Simulation summary

Al2O3 (space group Pna21), holes by HSE06 + SOC (remark: The holes are so heavy that they may hop rather than move in bands, which the calculation assumes) → thermopower at 300 K for a doping level of 1e+18 cm⁻³ 787 μV K⁻¹, thermopower at 300 K for a doping level of 1e+19 cm⁻³ 589 μV K⁻¹, thermopower at 300 K for a doping level of 1e+20 cm⁻³ 391 μV K⁻¹, thermopower at 300 K for a doping level of 1e+21 cm⁻³ 196 μV K⁻¹
YRh3As2 (space group #12) by DFT (r2SCAN) → (ρλ)_max (worst transport axis) 115 ×10⁻¹⁶ Ω m²
Na2Ba2B10O17(OH)2 (space group #5), at T = 600 K by DFT (r2SCAN) → lattice contribution to the thermal conductivity 1.6 W m⁻¹ K⁻¹, kL (no isotope scattering) 1.6 W m⁻¹ K⁻¹, lattice thermal conductivity of a polycrystal with 100 nm grains 1.6 W m⁻¹ K⁻¹, thermal diffusivity of the lattice 0.51 mm²/s, constant-volume heat capacity 3.22 MJ/(m³ K), heat-capacity-weighted anharmonic linewidth (% of frequency) 6.4
TaVNbRu (space group #99), lattice parameters set to TaVMoRu values by HSEsol → average DOS within approximately ±0.2 eV of the Fermi level 0.414 states/eV per atom, average Fermi velocity 5.708 10⁵ m/s
Sr3Ga2P4 (space group #15) by DFT (r2SCAN) → EFG Vzz (Ga) 1.57 ×10²¹ V/m², EFG asymmetry parameter η at the Ga site 0.72, absolute value of eQV_zz/h at the gallium nucleus 6.48 MHz, highest Ga NQR frequency 3.51 MHz
hcp Er by DFT (r2SCAN) → (ρλ)_max (worst transport axis) 19.3 ×10⁻¹⁶ Ω m², transport spin polarisation 2 %
Co8N (space group #225) by DFT (r2SCAN) → interband contribution to ε2 at 0.5 eV 119, interband contribution to ε2 at 0.75 eV 81, interband contribution to ε2 at 1 eV 54, interband contribution to ε2 at 1.25 eV 33, interband contribution to ε2 at 1.5 eV 27, interband contribution to ε2 at 2 eV 24
Hg2As3Br (space group #15) by r2SCAN+rVV10 with HSE06 band edges → n-type doping limit (E_CBM − EF) 0.02 eV
Cu2HgPbS3Se (space group #9) by PET-OMAD-S (machine-learned potential) → average volume per atom 22.3 Å³/atom
MnRh3O8 (space group #166) by rev-vdW-DF2 → net spin moment 0.16 μB/atom
Cs2ScU3O12 (space group #166) by DFT (r2SCAN) → (ρλ)_max (worst transport axis) 97.2 ×10⁻¹⁶ Ω m²
MgTaAg6 (space group #123), lattice parameters set to MgTaPd6 values by PBEsol+SOC → average DOS within approximately ±0.2 eV of the Fermi level 0.618 states/eV per atom
LaYPd (space group #14) by DFT (r2SCAN) → unscreened free-carrier plasma energy ħω_p 1.94 eV, lowest unscreened intraband plasma energy over electric-field directions 1.65 eV, lowest-energy plasmon 10.80 eV, negative of the ratio of the real to the imaginary part of the permittivity at 633 nm 0.51, total solar absorptance of an opaque surface 39 %, luminous transmittance of a 10 nm thick film 33 %
Zr3Te4 (space group C2/m) by hybrid DFT (HSE06) → calculated bandgap energy 0.00 eV
Ba4Ir3O10(001) surface (space group #64), outermost layer half a plane of O, subsurface O by DFT (r2SCAN) → direction-averaged surface stress (tensile positive) 0.8 N/m
GaN, Mg_Ga-Cd_Ga associate by hybrid DFT (HSE06) → binding energy Eb (isolated defects minus complex) for p-type limit, EF = Ev 0.40 eV, binding energy Eb (isolated defects minus complex) for EF = Ev + Eg/2 -0.50 eV, binding energy Eb (isolated defects minus complex) for n-type limit, EF = Ec -0.50 eV, binding energy Eb (isolated defects minus complex) for neutral defects 0.40 eV